Pd3Pt2In (space group P21/m, no. 11)
functional: r2SCAN
ρλ along the worst axis: 12.4 ×10⁻¹⁶ Ω m²

La2Ir4CuAs3 (space group P-4m2, no. 115)
functional: r2SCAN
ρλ along the worst axis: 59.4 ×10⁻¹⁶ Ω m²

LaY3Ni2 (space group C2/m, no. 12)
functional: r2SCAN
ρλ along the worst axis: 38.3 ×10⁻¹⁶ Ω m²
current spin polarisation P: 11 %

HfNbMoZn (space group P4mm, no. 99)
functional: r2SCAN
ρλ along the worst axis: 14.5 ×10⁻¹⁶ Ω m²

Ca6ZnAl (space group I4/mmm)
functional: r2SCAN
ρλ along the worst axis: 27.6 ×10⁻¹⁶ Ω m²

Au5Zn (space group Cmmm, no. 65)
functional: r2SCAN
ρλ along the worst axis: 10.8 ×10⁻¹⁶ Ω m²

ScRu2Ga2 (space group P4/mbm, no. 127)
functional: r2SCAN
ρλ along the worst axis: 22.4 ×10⁻¹⁶ Ω m²

LaHfPd4Al2 (space group P-6m2, no. 187)
functional: r2SCAN
ρλ along the worst axis: 30.7 ×10⁻¹⁶ Ω m²

La2Au4SnGe3 (space group P-4m2, no. 115)
functional: r2SCAN
ρλ along the worst axis: 30.1 ×10⁻¹⁶ Ω m²

MgPtIn (space group P-62m)
functional: r2SCAN
ρλ along the worst axis: 14.7 ×10⁻¹⁶ Ω m²

Pd5CuAl6 (space group Cmmm, no. 65)
functional: r2SCAN
ρλ along the worst axis: 12.0 ×10⁻¹⁶ Ω m²

Hf3MoC4 (space group R-3m, no. 166)
functional: r2SCAN
ρλ along the worst axis: 32.3 ×10⁻¹⁶ Ω m²

AgAlSbS4 (space group Imma, no. 74)
functional: r2SCAN
ρλ along the worst axis: 43.2 ×10⁻¹⁶ Ω m²

La3Al3Ge2 (space group Cmcm, no. 63)
functional: r2SCAN
ρλ along the worst axis: 29.3 ×10⁻¹⁶ Ω m²

NdRh4B4 (space group P42/nmc, no. 137)
functional: r2SCAN
ρλ along the worst axis: 22.8 ×10⁻¹⁶ Ω m²

Fe2AlB2 (space group P4/mbm, no. 127)
functional: r2SCAN
ρλ along the worst axis: 42.4 ×10⁻¹⁶ Ω m²
current spin polarisation P: 89 %

Ca2NiIr4P3 (space group P-4m2)
functional: r2SCAN
ρλ along the worst axis: 73.3 ×10⁻¹⁶ Ω m²

BaNiIn (space group P21/m, no. 11)
functional: r2SCAN+rVV10
ρλ along the worst axis: 56.8 ×10⁻¹⁶ Ω m²

La2Zn2Ga (space group C2/m, no. 12)
functional: r2SCAN
ρλ along the worst axis: 38.2 ×10⁻¹⁶ Ω m²

SrCa2Ag (space group Pnma, no. 62)
functional: r2SCAN
ρλ along the worst axis: 34.8 ×10⁻¹⁶ Ω m²
current spin polarisation P: 15 %

BaMg2InSi (space group I4mm, no. 107)
functional: r2SCAN
ρλ along the worst axis: 56.6 ×10⁻¹⁶ Ω m²

SmPtAl (space group Pnma, no. 62)
functional: r2SCAN
ρλ along the worst axis: 24.9 ×10⁻¹⁶ Ω m²

NbMoIrPt (space group Pmmm, no. 47)
functional: r2SCAN
ρλ along the worst axis: 9.13 ×10⁻¹⁶ Ω m²

Sc5AsP4 (space group I4/m, no. 87)
functional: r2SCAN
ρλ along the worst axis: 51.0 ×10⁻¹⁶ Ω m²

Pd9InSb2 (space group P4/mmm, no. 123)
functional: r2SCAN
ρλ along the worst axis: 42.2 ×10⁻¹⁶ Ω m²

SrCoNiAs2 (space group I-4m2, no. 119)
functional: r2SCAN
ρλ along the worst axis: 19.3 ×10⁻¹⁶ Ω m²
current spin polarisation P: 37 %

Ba2Au6GeSi (space group C2/m, no. 12)
functional: r2SCAN
ρλ along the worst axis: 20.0 ×10⁻¹⁶ Ω m²

HfZr2Ge2 (space group P4/mbm, no. 127)
functional: r2SCAN
ρλ along the worst axis: 18.2 ×10⁻¹⁶ Ω m²

YbMgF4 (space group C2/c, no. 15)
functional: r2SCAN
ρλ along the worst axis: 249 ×10⁻¹⁶ Ω m²

Sr2GaGeTe5 (space group Cmc21, no. 36)
functional: r2SCAN+rVV10
ρλ along the worst axis: 443 ×10⁻¹⁶ Ω m²

FeRh9Ir2 (space group P4/mmm, no. 123)
functional: r2SCAN
ρλ along the worst axis: 11.3 ×10⁻¹⁶ Ω m²

BaMg4Au4 (space group P42/nmc)
functional: r2SCAN
ρλ along the worst axis: 19.7 ×10⁻¹⁶ Ω m²